DFT results

## Rh₂FeAl in Fm3̄m
DFT (r2SCAN) results
density: 8.99 g/cm³

## HfSi (hafnium monosilicide) in P6₃/mmc
DFT (r2SCAN) results
density: 7.237 g/cm³
mean distance to the nearest neighbour: 2.613 Å
lattice constant a: 4.577 Å
lattice constant c: 5.225 Å
shortest distance from Hf to another atom: 2.613 Å
measured: HfSi (FeB type, Pnma): density 10.27 g/cm³

## Tm₆Pd₂Al in Immm
DFT (r2SCAN) results
density: 9.36 g/cm³
energy above competing phases: 13 meV/atom
states at Fermi level: 0.63 per eV per atom

## amorphous Al74Na21Si5 oxide
r²SCAN+rVV10 results
remark: a learned potential made the glass
density: 2.779 g/cm³
Young's modulus: 104.891 GPa
mean coordination of the cations: 4.444
mean bond length: 1.937 Å
formation energy: -3.044 eV/atom